Computed values

Lu-Zr-Ga compound LuZrGa4 (I-4m2, No. 119), (001) surface plane / r²SCAN / ΔE_ads of undissociated N2 at the r²SCAN level -0.68 eV